First-principles data

Sn2CdBi2 in I4/mmm; GGA-PBEsol (remark: without LO-TO splitting); maximum zone-center phonon frequency (no LO-TO splitting): 172 cm-1
PdGeSe3 in C2/m, No. 12; r²SCAN + spin-orbit coupling; valence-band spin splitting: 0.00 meV; spin-splitting coefficient αVB: 0.00 eV Å; spin splitting ΔCB: 0.00 meV; conduction-band spin-splitting constant α: 0.00 eV Å
In2Zn2Ca2Sr in R-3m, No. 166; r²SCAN; strontium 4d density of states at the Fermi energy per eV per strontium atom: 0.35; calcium 3d density of states at the Fermi energy per eV per calcium atom: 0.43; zinc 3d density of states at the Fermi energy per eV per zinc atom: 0.006; indium 5s density of states at the Fermi energy per eV per indium atom: 0.007; indium 5p density of states at the Fermi energy per eV per indium atom: 0.35
double perovskite InBa2SbO6; r²SCAN; mean Ba on-site force constant: 107 N/m; mean In on-site force constant: 268 N/m; mean Sb on-site force constant: 565 N/m; mean O on-site force constant: 170 N/m
Am2SrK3O6 in C2/m, No. 12; r²SCAN; free-carrier plasma frequency: 0.31 eV; root mean square (RMS) electron velocity on the Fermi surface: 1.18 ×10⁵ m/s; λ × ρ0: 684 ×10⁻¹⁶ Ω m²; minimum plasma frequency: 0.06 eV; maximum plasma frequency: 0.50 eV; best-axis ρλ: 275 ×10⁻¹⁶ Ω m²
Ca2Sr2SbAsO in I4mm, No. 107; r²SCAN+rVV10 and r²SCAN; elastic stiffness C11: 113 GPa; elastic stiffness C12: 32.5 GPa; elastic stiffness C13: 25.6 GPa; elastic stiffness C33: 93.5 GPa; elastic stiffness C44: 33.4 GPa; elastic stiffness C66: 52.4 GPa
CrMgSr2N4 in Pmmn, No. 59, hole transport; r²SCAN + spin-orbit coupling (remark: The undoped crystal's own electrons and holes change the coefficient by 10 μV/K or more up to 10¹⁸ per cm³ at 900 K, and the second set's often at heavier doping and lower temperature too. Those values hang on the gap, and on giving electrons and holes the same relaxation time. r2SCAN usually makes a gap too narrow. HSE06 gives these bands a gap of 1.97 eV); S at carrier concentration 1e+18 cm⁻³ and T = 300 K: 608 uV/K; S at carrier concentration 1e+19 cm⁻³ and T = 300 K: 411 uV/K; S at carrier concentration 1e+20 cm⁻³ and T = 300 K: 229 uV/K; S at carrier concentration 1e+21 cm⁻³ and T = 300 K: 93 uV/K
Pb2InNpCl8 in P2/m; r²SCAN+rVV10 shifted to the HSE06 gap; n (λ = 589 nm, E at 9° to c): 1.94; nb(589 nm): 2.01; index of refraction at 589 nm approximately perpendicular to the bc-plane: 2.02
Y3Co3Ga8 in Immm, (012) surface; r²SCAN; γ_surf: 1.40 J/m²
NiYSi in P-6m2, No. 187, cell parameters taken from YAuSi; PBEsol+DMFT; highest long-lived on-site d-electron moment in the paramagnetic (PM) phase: 0.067 Bohr magnetons; max. instantaneous d moment: 1.005 Bohr magnetons; ratio of the quasiparticle effective mass to the band mass: 1.166
PbSiP2(100) in I-42d, No. 122; r²SCAN+rVV10 (remark: perhaps lowered by a distortion); γ_surf: 0.70 J/m²
Mo5TaN9 in Cm, No. 8; r²SCAN; density: 7.82 g/cm^3; E_hull (compound itself excluded from the hull): 12 meV per atom; density of states at the Fermi level: 0.15 per eV per atom